URhCsS3 (Cmcm)
functional: r2SCAN+rVV10
energy above the convex hull: 14 meV per atom
cohesive energy per atom: 5.05 eV per atom
total density of states (TDOS) at E_F: 0.37 per eV per atom
unrenormalized Sommerfeld coefficient γ_0: 5.16 mJ/(mol K²)
mass per unit volume: 6.37 g/cc
ΔH_f (incl. SOC): -1.420 eV per atom

KHgCdF6 (P312)
functional: DFT-r2SCAN
energy above the convex hull: 107 meV per atom
cohesive energy per atom: 2.87 eV per atom
total density of states (TDOS) at E_F: 0.82 per eV per atom
unrenormalized Sommerfeld coefficient γ_0: 17.28 mJ/(mol K²)
mass per unit volume: 4.73 g/cc
ΔH_f (incl. SOC): -2.019 eV per atom

PdNi2Ge2 (Immm)
functional: DFT-r2SCAN
energy above the convex hull: 107 meV per atom
cohesive energy per atom: 4.49 eV per atom
total density of states (TDOS) at E_F: 0.41 per eV per atom
unrenormalized Sommerfeld coefficient γ_0: 4.80 mJ/(mol K²)
mass per unit volume: 9.08 g/cc

ZnCu14Pd (Amm2)
functional: DFT-r2SCAN
energy above the convex hull: 31 meV per atom
cohesive energy per atom: 3.80 eV per atom
total density of states (TDOS) at E_F: 0.26 per eV per atom
unrenormalized Sommerfeld coefficient γ_0: 9.9 mJ/(mol K²)
mass per unit volume: 9.33 g/cc

Al2ZnCu8 (P-1)
functional: DFT-r2SCAN
energy above the convex hull: 18 meV per atom
cohesive energy per atom: 3.77 eV per atom
total density of states (TDOS) at E_F: 0.28 per eV per atom
unrenormalized Sommerfeld coefficient γ_0: 7.3 mJ/(mol K²)
mass per unit volume: 7.84 g/cc

InSb2Se3 (P-3m1)
functional: r2SCAN+rVV10
energy above the convex hull: 26 meV per atom
cohesive energy per atom: 3.11 eV per atom
total density of states (TDOS) at E_F: 0.013 per eV per atom
unrenormalized Sommerfeld coefficient γ_0: 0.18 mJ/(mol K²)
mass per unit volume: 5.99 g/cc
ΔH_f (incl. SOC): -0.380 eV per atom

Ni2BaGe2 (Cmcm)
functional: DFT-r2SCAN
energy above the convex hull: 0.0 meV per atom
cohesive energy per atom: 4.34 eV per atom
total density of states (TDOS) at E_F: 0.32 per eV per atom
unrenormalized Sommerfeld coefficient γ_0: 3.75 mJ/(mol K²)
mass per unit volume: 6.47 g/cc

CuErP2 (Pnma)
functional: DFT-r2SCAN
energy above the convex hull: 12 meV per atom
total density of states (TDOS) at E_F: 0.12 per eV per atom
unrenormalized Sommerfeld coefficient γ_0: 1.16 mJ/(mol K²)
mass per unit volume: 7.34 g/cc

NiRu2Pt2 (I4/mmm)
functional: DFT-r2SCAN
energy above the convex hull: 26 meV per atom
cohesive energy per atom: 5.77 eV per atom
total density of states (TDOS) at E_F: 1.02 per eV per atom
unrenormalized Sommerfeld coefficient γ_0: 11.95 mJ/(mol K²)
mass per unit volume: 15.78 g/cc
ΔH_f (incl. SOC): -0.045 eV per atom

La4GeBiTe2 (P2/m)
functional: r2SCAN+rVV10
energy above the convex hull: 15 meV per atom
cohesive energy per atom: 5.12 eV per atom
total density of states (TDOS) at E_F: 0.30 per eV per atom
unrenormalized Sommerfeld coefficient γ_0: 5.68 mJ/(mol K²)
mass per unit volume: 6.71 g/cc
ΔH_f (incl. SOC): -1.549 eV per atom

MoGe2 (P6222)
functional: DFT-r2SCAN
energy above the convex hull: 93 meV per atom
cohesive energy per atom: 4.51 eV per atom
total density of states (TDOS) at E_F: 0.07 per eV per atom
unrenormalized Sommerfeld coefficient γ_0: 0.48 mJ/(mol K²)
mass per unit volume: 8.88 g/cc
experiment: MoGe2 (β, MoSi2 type, I4/mmm): density = 8.91 g/cm³ (calculated from X-ray cell)

InZn2Zr (P4/mmm)
functional: DFT-r2SCAN
energy above the convex hull: 0.0 meV per atom
cohesive energy per atom: 3.12 eV per atom
total density of states (TDOS) at E_F: 0.33 per eV per atom
unrenormalized Sommerfeld coefficient γ_0: 3.08 mJ/(mol K²)
mass per unit volume: 7.72 g/cc